[HSE06] Rh2S2IBr (space group Cm): calculated band gap Eg = 1.6 eV
[HSE06+D3] strontium dithionate (SrS2O6) (space group R3), 2D form, 3-layer stack: cleaving energy = 0.1 J m⁻²
[r²SCAN+rVV10] ThTl3Cl7 (space group Cm): average QTAIM atomic volume of Tl = 31.6 Å^3, average QTAIM atomic volume of Th = 19.9 Å^3, average QTAIM atomic volume of Cl = 30.8 Å^3
[HSE06] W-for-Mo substitution at the MoSi2/Si interface, MoSi2(110) ∥ Si(001), 1.12×10¹⁴ atoms/cm² (remark: an idealized interface; the same calculation in r2SCAN failed its lab check): n-type Schottky barrier height = 0.81 eV, Schottky barrier height for holes = 0.34 eV
[HISS+SOC] Ta2GaB (space group P63/mmc): D(E) averaged from about 0.2 eV below to about 0.2 eV above EF = 0.190 states/eV per atom
[r2SCAN] PdRhSc2 (space group Fm-3m): elastic tensor component C11 = 166 GPa, elastic tensor component C12 = 119 GPa, elastic tensor component C44 = 50.4 GPa
[r2SCAN] Mn2Ho (space group Fd-3m): density of states at the Fermi energy = 0.65 per eV per atom
[r2SCAN] ZnSrSbF (space group P4/nmm), at 300 kelvin (remark: These force constants put the top of the spectrum at 290 cm⁻¹, where frozen waves give 316, so the fit is doubtful): lattice contribution to the thermal conductivity parallel to a = 3.1 W m⁻¹ K⁻¹, κph ∥ b = 3.1 W m⁻¹ K⁻¹, c-axis lattice thermal conductivity = 1.2 W m⁻¹ K⁻¹
[r2SCAN] Cs3NpO4(OH)2·3H2O (space group C2/c): energy above the hull (EAH) = 0.0 meV atom⁻¹, cohesive energy = 4.08 eV/atom, mass per unit volume = 4.50 g/cm^3, formation enthalpy with spin-orbit coupling = -1.680 eV/atom
[r²SCAN+rVV10 with HSE06 band edges] P63/mmc CuAlO2(10-10) on Fm-3m BaO(100): valence band discontinuity ΔEv (positive if higher in CuAlO2) = -1.30 eV, conduction band discontinuity ΔEc (positive if higher in CuAlO2) = -1.02 eV
[r²SCAN with HSE06 band edges] ReBa2LiN4 (space group P2_1/m), manganese substitutional on lithium (remark: further charges may be stable): luminescence band width at 300 K for capture of an electron by the defect with charge +2 = 0.53 eV
[HSE06+SOC] GaInTe3 (space group Cc), positive charge carriers (holes): Seebeck coefficient S at T = 300 K and doping concentration 1e+18 cm⁻³ = 372 μV K⁻¹, Seebeck coefficient S at T = 300 K and doping concentration 1e+19 cm⁻³ = 191 μV K⁻¹, Seebeck coefficient S at T = 300 K and doping concentration 1e+20 cm⁻³ = 77 μV K⁻¹, Seebeck coefficient S at T = 300 K and doping concentration 1e+21 cm⁻³ = 32 μV K⁻¹
[LDA] Fe2La3B2N3 (100) (space group I4/mmm), film 3.6 angstroms in thickness: work function = 2.6 eV
[r2SCAN] Zn4HgTeS4 (space group P1): bulk modulus K = 67 GPa
[r2SCAN] silver sesquioxide (Ag2O3) (space group Fdd2): mass per unit volume = 7.00 g/cm^3, energy relative to the most stable decomposition products = 82 meV atom⁻¹, cohesive energy = 2.88 eV/atom [lab value: density 7.084 g/cm³]
[r2SCAN] Bi3Nb12Sb (space group Pmmm): PDOS(EF) of niobium 4d orbitals per eV per atom of Nb = 0.39, PDOS(EF) of bismuth 6s orbitals per eV per atom of Bi = 0.004, PDOS(EF) of bismuth 6p orbitals per eV per atom of Bi = 0.020, PDOS(EF) of antimony 5s orbitals per eV per atom of Sb = 0.004, PDOS(EF) of antimony 5p orbitals per eV per atom of Sb = 0.022